Simulation summary

Compound & Symmetry & Case & Functional & Remark & Result \\
\hline
Zn$_6$SSe$_2$Te$_3$ & P3m1, #156 & - & PBEsol & - & incompressibility 57 GPa \\
CaIn$_{15}$Sn$_4$ & P4/mmm, #123 & - & r2SCAN & - & theoretical band gap 0.00 eV \\
HfTiBS & P6$_3$mc, #186 & - & r2SCAN+SOC & - & D(E) averaged from about 0.2 eV below to about 0.2 eV above E$_F$ 0.434 states/eV per atom \\
Ag$_2$Bi$_2$O$_2$SeS & P4mm, #99 & - & r2SCAN & - & NLO coefficient d$_{powder}$ 6.88 pm/V; largest second-harmonic generation d coefficient for all-parallel polarisations 10.4 pm/V; Miller's delta 0.008 pm/V \\
AgPtTe$_4$ & C2/m, #12 & - & r2SCAN+rVV10 & - & theoretical band gap 0.00 eV \\
Ba4P2S & Fd-3m & - & r2SCAN+rVV10 & - & square root of the per-axis mean-square displacement (MSD) of Ba at 298 K 0.146 angstrom; square root of the per-axis mean-square displacement (MSD) of P at 298 K 0.155 angstrom; square root of the per-axis mean-square displacement (MSD) of S at 298 K 0.156 angstrom \\
ordered In$_{0.5}$Ga$_{0.5}$P$_{0.5}$Sb$_{0.5}$ & R3m, #160 & - & vdW-DF-cx & doubtful: it includes the strain energy of another functional's geometry & E$_{form}$ -0.08 eV per atom \\
Rb$_2$MnBr$_4$ & I4/mmm, #139 & selenium at the bromine position (next to 1 Mn), 1-in-16 replacement & r2SCAN & - & net spin magnetic moment per cell 1 Bohr magnetons; largest single-site spin moment (m$_{max}$) 4.548 Bohr magnetons \\
Ca2YTh3Sb6 & P-31m & - & r2SCAN & - & shear modulus G 32 GPa; E-modulus 81 GPa \\
Mn$_2$TeS$_6$ & C2/m, #12 & - & r2SCAN+rVV10 & - & ∂E$_g$/∂p -65.6 meV/GPa; theoretical dE_g/d ln V 1.81 eV; theoretical direct-gap volume deformation potential a$_V$ 2.42 eV; log-log slope of magnetic moment versus volume 0.31; bulk modulus under hydrostatic loading 27.6 GPa \\
AgCoZnGa & F$\bar{4}$3m, #216 & - & HSE03 & - & D(E) averaged from about 0.2 eV below to about 0.2 eV above E$_F$ 0.206 states/eV per atom; spin polarisation near the Fermi level -10.95 %; largest single-site spin moment (m$_{max}$) 1.930 Bohr magnetons \\
Ba6Sr2MgCa3 & Imm2 & -0.75% uniaxial strain along [100] & PBEsol & - & minimum optical phonon frequency ω$_{min}$ at the Γ point (imaginary modes negative) 25.44 cm⁻¹ \\
Hf$_3$Zr$_4$Fe$_2$ & P$\bar{1}$, #2 & - & r2SCAN & - & resistivity–mean free path product along the worst axis 30.2 ×10⁻¹⁶ Ω m² \\
cobalt carbodiimide & P6$_3$/mmc, #194 & neutral nitrogen on the carbon site, 32-atom cell, μ$_i$ = μ$_i$(pure element) & SevenNet-l3i5 (machine-learned potential) & doubtful & defect formation energy 1.26 eV \\
Ba$_2$Sr$_2$Y$_2$Cu$_6$O$_{13}$ & Fmm2, #42 & - & r2SCAN & - & incompressibility 114 GPa \\
Co$_2$S$_{25}$ & P1, #1 & well-separated dopants & DD-PBE0 & - & theoretical widest DOS gap near the Fermi level E$_F$ 0.679 eV; theoretical energy gap between occupied and unoccupied states 0.679 eV; net spin magnetic moment per cell 2 Bohr magnetons; largest single-site spin moment (m$_{max}$) 1.598 Bohr magnetons \\
La$_4$Se$_3$O$_4$ & Amm2, #38 & (010) in-plane biaxial strain of -2.4% & PBEsol & doubtful: the k-mesh, or the interpolation on it, may be too coarse & direction-averaged optical dielectric constant 12.34 \\
AgCuCdSiTe$_4$ & I$\bar{4}$, #82 & - & r2SCAN+rVV10 & - & E$_{form}$ -0.19 eV per atom \\
C$_2$H$_5$O$_5$P & P2$_1$2$_1$2$_1$, #19 & - & r2SCAN+rVV10 & - & E$_{form}$ -1.15 eV per atom \\
Nb$_4$Fe$_5$Ni$_2$Si(101) surface & C2/m, #12 & - & r2SCAN & - & surface energy 2.60 J m-2 \\
tungsten trioxide & Pbcm, #57 & uniaxially strained by -0.75% along [100] & PBEsol & - & minimum optical phonon frequency ω$_{min}$ at the Γ point (imaginary modes negative) -68.55 cm⁻¹ \\
SrNi$_2$B$_2$N & I4/mmm, #139 & - & r2SCAN & metallic, and in good metals electrons carry most of the heat & κ$_e$ (Wiedemann–Franz, 300 K) 17 W/(m·K); Pugh's ratio B/G 2.08; longitudinal wave velocity 6.58 km s⁻¹; sound velocity v$_T$ (shear mode) 3.56 km s⁻¹; average sound velocity 3.97 km s⁻¹; Debye characteristic temperature 529 K; κ$_{min}$ 1.5 W/(m·K) \\
Pnma NiSi(001) on P42/mnm TiO2(100) & - & - & r2SCAN+rVV10 & - & shortest nearest-neighbor distance across the interface 1.67 angstrom; interface dipole (ID) -0.816 eV \\
In$_2$MoO$_6$ & P4$_2$/mnm, #136 & interstitial molybdenum & r2SCAN with HSE06 band edges & further charges may be stable & ZPL position for hole capture by a center of charge +5 1.59 eV; reorganization energy for hole capture by the q = +5 defect 0.48 eV; mean energy of the phonons coupled to hole capture by a centre of charge +5 76 meV; Huang–Rhys factor (lower bound) for hole capture in the +5 charge state 6.3; classical nonradiative hole-trapping barrier (defect charge +5 before capture) 0.63 eV; vertical emission energy for radiative hole capture by the +5 state 1.11 eV \\
ordered CuIn$_{0.5}$Ga$_{0.5}$TeSe & C2, #5 & electrons & r2SCAN + SOC & The undoped crystal's own electrons and holes change the coefficient by 10 μV/K or more up to 10¹⁸ per cm³ at 600 K and up to 10¹⁹ at 900 K, and the second set's often at heavier doping and lower temperature too. Those values hang on the gap, and on giving electrons and holes the same relaxation time. r2SCAN usually makes a gap too narrow. HSE06 gives these bands a gap of 0.84 eV & max. power factor/τ (T = 300 K) 2.6 ×10¹⁰ W/(m K² s); max. power factor/τ (T = 600 K) 9.1 ×10¹⁰ W/(m K² s); max. power factor/τ (T = 900 K) 19 ×10¹⁰ W/(m K² s) \\
Hf$_2$Ta$_4$N$_3$(211) surface & P4$_2$/mnm, #136 & - & r2SCAN & - & electron work function 3.80 eV \\
Ni$_6$Si$_2$B & P$\bar{6}$2m, #189 & - & derived from r2SCAN and from the RPA on formation and cohesion (on r2SCAN's orbitals) & - & negative of the RPA formation enthalpy per unit volume 5.96 kJ/cm³ \\
Li$_3$DySb$_2$ & P$\bar{3}$m1, #164 & - & r2SCAN & - & incompressibility 47 GPa \\
BaSn$_3$O$_4$ & P$\bar{6}$2c, #190 & - & r2SCAN & - & frequency of the highest polar LO mode 633 cm⁻¹ \\
Cs2CeSe2Cl2 & I4/mmm & - & r2SCAN+rVV10 shifted to the HSE06 gap & - & long-wavelength refractive index 2.25; optical permittivity ε$_{opt}$ 5.08; real part of the complex refractive index at 589 nm 2.41; Δn (long-wavelength limit) 0.596; birefringence value (Δn) at λ = 589 nm 0.637; optical absorption edge at 1 μm⁻¹ (direct transitions only) 1.13 eV \\
Ba$_2$RhRuO$_6$ & C2/m, #12 & - & r2SCAN & - & average atomic basin volume of barium from Bader analysis 20.4 Å³; average atomic basin volume of rhodium from Bader analysis 11.3 Å³; average atomic basin volume of ruthenium from Bader analysis 9.9 Å³; average atomic basin volume of oxygen from Bader analysis 11.3 Å³ \\
Hf5Al4 & P63/mcm & - & r2SCAN & - & shear modulus G 37 GPa; E-modulus 100 GPa \\